DFT results

Calculations on RbIrIO<sub>6</sub> in #149 with DFT (r2SCAN) yield a cell volume V (9 atoms) of 150.5 Å³.

With MEAM (force field), we obtain for MnNi<sub>4</sub>Co<sub>5</sub> in #156 a cell volume V (10 atoms) of 111.2 Å³ and a volume per atom of 11.12 Å³.

With DFT (r2SCAN), we obtain for Ba<sub>8</sub>W<sub>3</sub>Re<sub>2</sub>O<sub>24</sub> in #166 a cell volume V (hexagonal axes, 111 atoms) of 1633 Å³ and a volume per atom of 14.71 Å³.

Calculations on AgVCl5 in P-1 with DFT (r2SCAN) yield a cell volume V (Z = 2) of 335.9 Å³.

With r2SCAN+U, we obtain for Sr<sub>3</sub>Cu<sub>26</sub>O<sub>16</sub> in #155 a cell volume V (hexagonal axes, Z = 3) of 1933 Å³.

Calculations on CaLaCr<sub>2</sub>O<sub>6</sub> in #31 with r2SCAN+rVV10 yield a cell volume V of 219.8 Å³, a number of atoms in the cell of 20 and a volume per atom of 10.99 Å³.

Calculations on rhombohedral CsGeCl<sub>3</sub> with r2SCAN+rVV10 yield a cell volume V (hexagonal axes, Z = 3) of 461.4 Å³.

With r2SCAN+SOC, we obtain for Cs<sub>2</sub>TaBr<sub>3</sub>ClI<sub>2</sub> in #42 a cell volume V (Z = 4) of 1378 Å³ and a volume per atom of 38.28 Å³.

Calculations on NaLa in #129 with DFT (r2SCAN) yield a cell volume V of 446.9 Å³ and a number of formula units Z of 6.

With r2SCAN+rVV10, we obtain for TiO(NO<sub>3</sub>)<sub>2</sub> in #147 a cell volume V (10 atoms) of 103.4 Å³.

Calculations on CuPd<sub>3</sub>Au<sub>2</sub>Sn<sub>8</sub> in #6 with hybrid DFT (HSE06) yield a cell volume V (Z = 1) of 304.8 Å³ and a volume per atom of 21.77 Å³.

Calculations on Zr<sub>2</sub>RuGe<sub>2</sub> in #12 with DFT (r2SCAN) yield a cell volume V of 356.8 Å³ and a number of atoms in the cell of 20.

Calculations on MoP in #187 with r2SCAN+rVV10 yield a cell volume V (Z = 1) of 28.66 Å³.

With DFT-PBEsol, we obtain for La2AsTe in R-3m a cell volume V (hexagonal axes, Z = 3) of 366.4 Å³.

Calculations on ZrTiSe4 in P-4m2 with MACE-MPA-0 (machine-learned potential) yield a cell volume V of 136.3 Å³, a number of formula units Z of 1 and a volume per atom of 22.72 Å³.

Calculations on HfTaB2 in P4/mmm with DFT-PBEsol yield a cell volume V of 50.69 Å³ and a number of atoms in the cell of 4.

With DFT (r2SCAN), we obtain for ZnScCrS<sub>4</sub> in #74 a cell volume V (28 atoms) of 538.7 Å³ and a volume per atom of 19.24 Å³.

With HSE06+D3(BJ), we obtain for SiTe in #36 a cell volume V (Z = 4) of 211.5 Å³.

Calculations on WC-type NbN with DFT-PBEsol yield a cell volume V of 21.19 Å³, a number of atoms in the cell of 2 and a volume per atom of 10.59 Å³.

With BEEF-vdW, we obtain for SrV<sub>2</sub>Al<sub>9</sub> in #191 a cell volume V (Z = 1) of 209.2 Å³.

With PET-MAD-S 1.6 (machine-learned potential), we obtain for In3B2NP4 in R3m a cell volume V (hexagonal axes, Z = 3) of 527.7 Å³.

With revTPSS, we obtain for TbN in Fm-3m a cell volume V of 119.1 Å³, a number of formula units Z of 4 and a volume per atom of 14.89 Å³.

Calculations on CaNiCuSi<sub>2</sub> in #119 with DFT (r2SCAN) yield a cell volume V of 155.6 Å³ and a number of atoms in the cell of 10.

With MS0, we obtain for ZrScAg<sub>8</sub> in #83 a cell volume V of 175.5 Å³ and a number of formula units Z of 1.

Calculations on Sr<sub>2</sub>FeAuS<sub>4</sub> in #6 with DFT (r2SCAN) yield a cell volume V (8 atoms) of 192.2 Å³.

With DFT-PBEsol, we obtain for V<sub>3</sub>GeN in #63 a cell volume V (Z = 4) of 230.6 Å³.

Calculations on Zr<sub>4</sub>RuCu in #65 with DFT (LDA) yield a cell volume V of 217.3 Å³ and a number of atoms in the cell of 12.

Calculations on V<sub>5</sub>CrC<sub>4</sub> in #8 with PET-OMat-S (machine-learned potential) yield a cell volume V of 194.3 Å³ and a number of formula units Z of 2.

With DFT (LDA), we obtain for Ge<sub>3</sub>S<sub>2</sub>Te in #139 a cell volume V (12 atoms) of 251.9 Å³.

With DFT (r2SCAN), we obtain for SrMgF<sub>4</sub> in #36 a cell volume V (24 atoms) of 318.5 Å³.

Calculations on Ge4SPoTe2 in Fmm2 with hybrid DFT (HSE06) yield a cell volume V of 862.1 Å³ and a number of formula units Z of 4.

Calculations on CsRbK<sub>2</sub>BeAs<sub>2</sub> in #160 with SCAN yield a cell volume V (hexagonal axes) of 793.5 Å³ and a number of atoms in the cell of 21.